Simulation summary

| Formula | Symmetry | Method | Remark | Result |
|---|---|---|---|---|
| LiAc3B2O8 | P-3m1 | DFT (r2SCAN) | - | conventional cell volume 167.2 Å³; number of formula units Z 1 |
| USn3 | Pm-3m | DFT (r2SCAN) | not the ground state; doubtful | unit-cell volume (4 atoms) 102.4 Å³ |
| yttrium nickelate (YNiO3) | R-3c | revPBE | - | volume of the unit cell (hexagonal axes, 30 atoms) 325.5 Å³ |
| Be2Zn | C2/c | DFT-PBEsol | - | volume of the unit cell (Z = 4) 119.3 Å³ |